According to r2SCAN+rVV10, C2H2CaO4 [P43212] has a vibrational free energy at 50 K of 146 meV per atom, a vibrational free energy at 100 K of 144 meV per atom, a vibrational free energy at 200 K of 133 meV per atom, a vibrational free energy at 298 K of 116 meV per atom, a vibrational free energy at 600 K of 38 meV per atom and a vibrational free energy at 1000 K of -110 meV per atom.

At the r2SCAN+rVV10 level, La2(C3H2O6)3·6H2O [R32, no. 155] shows a mean phonon frequency ⟨ω⟩ for La atoms of 141 cm⁻¹, a mean phonon frequency ⟨ω⟩ for H atoms of 1664 cm⁻¹, a mean phonon frequency ⟨ω⟩ for C atoms of 961 cm⁻¹ and a mean phonon frequency ⟨ω⟩ for O atoms of 478 cm⁻¹.